compound & space group & case & method & surface formation energy [J/m2] \\
\hline
RhCo3 & P63/mmc & (0001) surface plane, 4.1 Å film & MACE-MPA-0 (machine-learned potential) & 2.00 \\